First-principles data

According to HSE06, RbCaUCl6 (P-31c) has a calculated band-gap energy of 3.37 eV.